{"formula": "B2PuTc", "sg": "Pnma, orthorhombic", "xc": "r²SCAN", "mean Bader charge (Pu) [e]": 1.28, "mean Bader charge (Tc) [e]": 0.02, "mean Bader charge (B) [e]": -0.65}
{"formula": "CdP4", "sg": "P21/c, monoclinic", "xc": "r²SCAN", "mean Bader charge (Cd) [e]": 0.76, "mean Bader charge (P) [e]": -0.19}
{"formula": "AgAsGe2Se6", "sg": "C2/c, monoclinic", "xc": "r2SCAN+rVV10", "mean Bader charge (Ag) [e]": 0.36, "mean Bader charge (Ge) [e]": 0.98, "mean Bader charge (As) [e]": 0.63, "mean Bader charge (Se) [e]": -0.49}
{"formula": "BaN4PPa", "sg": "P21/m, monoclinic", "xc": "r²SCAN", "mean Bader charge (Ba) [e]": 1.54, "mean Bader charge (Pa) [e]": 2.65, "mean Bader charge (P) [e]": 3.48, "mean Bader charge (N) [e]": -1.92}
{"formula": "FRbS2Th", "sg": "P21/m, monoclinic", "xc": "r2SCAN+rVV10", "mean Bader charge (Rb) [e]": 0.86, "mean Bader charge (Th) [e]": 2.49, "mean Bader charge (S) [e]": -1.28, "mean Bader charge (F) [e]": -0.79}
{"formula": "BaF8Sr2", "sg": "Cm, monoclinic", "xc": "r²SCAN", "mean Bader charge (Ba) [e]": 1.75, "mean Bader charge (Sr) [e]": 1.72, "mean Bader charge (F) [e]": -0.65}
{"formula": "F8Mn3", "sg": "Cc, monoclinic", "xc": "r2SCAN+U+rVV10", "mean Bader charge (Mn) [e]": 1.91, "mean Bader charge (F) [e]": -0.72}
{"formula": "Al3Ge2Sr3", "sg": "Cmcm, orthorhombic", "xc": "r²SCAN", "mean Bader charge (Sr) [e]": 1.33, "mean Bader charge (Ge) [e]": -2.29}
{"formula": "LaN3Np", "sg": "Imma, orthorhombic", "xc": "r²SCAN", "mean Bader charge (La) [e]": 1.98, "mean Bader charge (Np) [e]": 2.34, "mean Bader charge (N) [e]": -1.44}
{"formula": "BaCrFSe2", "sg": "P21/m, monoclinic", "xc": "r²SCAN", "mean Bader charge (Ba) [e]": 1.56, "mean Bader charge (Cr) [e]": 1.41, "mean Bader charge (Se) [e]": -1.07, "mean Bader charge (F) [e]": -0.82}
{"formula": "Cs4H8KRb3", "sg": "R-3m, rhombohedral", "xc": "r2SCAN+rVV10", "mean Bader charge (Cs) [e]": 0.75, "mean Bader charge (Rb) [e]": 0.78, "mean Bader charge (K) [e]": 0.80, "mean Bader charge (H) [e]": -0.77}
{"formula": "MgSe8Ta4", "sg": "C2/m, monoclinic", "xc": "r²SCAN", "mean Bader charge (Mg) [e]": 1.68, "mean Bader charge (Ta) [e]": 1.56, "mean Bader charge (Se) [e]": -0.99}
{"formula": "N5OSc6", "sg": "C2/m, monoclinic", "xc": "r²SCAN", "mean Bader charge (Sc) [e]": 1.85, "mean Bader charge (O) [e]": -1.50, "mean Bader charge (N) [e]": -1.92}
{"formula": "As2CuHf", "sg": "P4/nmm, tetragonal", "xc": "r²SCAN", "mean Bader charge (Hf) [e]": 1.73, "mean Bader charge (Cu) [e]": 0.12, "mean Bader charge (As) [e]": -0.93}
{"formula": "Au5BiGa", "sg": "P4/mmm, tetragonal", "xc": "r²SCAN", "mean Bader charge (Au) [e]": -0.28, "mean Bader charge (Ga) [e]": 0.72, "mean Bader charge (Bi) [e]": 0.66}
{"formula": "CuInS8V4", "sg": "I-4m2, tetragonal", "xc": "r²SCAN", "mean Bader charge (Cu) [e]": 0.60, "mean Bader charge (In) [e]": 1.35, "mean Bader charge (V) [e]": 1.52, "mean Bader charge (S) [e]": -1.00}
{"formula": "Cu4ScY", "sg": "F-43m, cubic", "xc": "r²SCAN", "mean Bader charge (Y) [e]": 1.52, "mean Bader charge (Sc) [e]": 1.46, "mean Bader charge (Cu) [e]": -0.74}
{"formula": "Co3O5F", "sg": "P2/m", "xc": "r2SCAN+U", "mean Bader charge (Co) [e]": 1.67, "mean Bader charge (O) [e]": -0.87, "mean Bader charge (F) [e]": -0.67}
{"formula": "CNb3Pd", "sg": "Cmcm, orthorhombic", "xc": "r²SCAN", "mean Bader charge (Nb) [e]": 1.16, "mean Bader charge (Pd) [e]": -1.50, "mean Bader charge (C) [e]": -1.97}
{"formula": "CuPt3Y2", "sg": "P63/mmc, hexagonal", "xc": "r²SCAN", "mean Bader charge (Y) [e]": 1.71, "mean Bader charge (Pt) [e]": -1.13, "mean Bader charge (Cu) [e]": -0.02}
{"formula": "ordered SnAs0.2P0.8", "sg": "Immm, orthorhombic", "xc": "r²SCAN", "mean Bader charge (Sn) [e]": 0.89, "mean Bader charge (As) [e]": -0.75, "mean Bader charge (P) [e]": -0.92}
{"formula": "CaO2Zn", "sg": "Pna21, orthorhombic", "xc": "r²SCAN", "mean Bader charge (Ca) [e]": 1.54, "mean Bader charge (Zn) [e]": 1.24, "mean Bader charge (O) [e]": -1.39}
{"formula": "ZrTi3As2", "sg": "I4mm", "xc": "r²SCAN", "mean Bader charge (Zr) [e]": 1.31, "mean Bader charge (Ti) [e]": 0.86, "mean Bader charge (As) [e]": -1.94}
{"formula": "Ca2O4V", "sg": "Pbam, orthorhombic", "xc": "r2SCAN+U", "mean Bader charge (Ca) [e]": 1.56, "mean Bader charge (V) [e]": 2.20, "mean Bader charge (O) [e]": -1.33}